r2SCAN meta-GGA predicts that RbTmP₄O₁₂ [P2₁/c, No. 14] has a formation energy per atom of -2.7 eV/atom. r2SCAN+rVV10 shifted to the HSE06 gap gives CrSCl [R3m, No. 160] an optical absorption edge at 1 μm⁻¹ (direct transitions only) of 3.27 eV, a computed absorption edge offset above E_g of 0.47 eV, an optical absorption edge at 10 μm⁻¹ (direct transitions only) of 3.45 eV, an α_direct at λ = 589 nm of 0.00 per μm and an ideal solar cell efficiency for a 0.5 μm thick absorber with direct absorption only of 2.0 %. r2SCAN meta-GGA predicts that InGa₂N₃ [Cmc2₁, No. 36] has an elastic stiffness constant C11 of 310 GPa, an elastic stiffness constant C12 of 128 GPa, an elastic stiffness constant C13 of 98.5 GPa, an elastic stiffness constant C22 of 308 GPa, an elastic stiffness constant C23 of 98.3 GPa and an elastic stiffness constant C33 of 324 GPa. r2SCAN meta-GGA gives CaHf₂Pd₉ [P4/mmm, No. 123] a CIELAB lightness L* of 81, a color coordinate a* of -3, a b* of -3 and a C* value in CIELAB color space of 4.